Computed values

Li2TiTeO6 in Pnn2, (100) facet / the study of adsorption in HSE06+D4 (starting from r2SCAN's structures) / adsorption energy of NH3 by HSE06+D4 -1.26 eV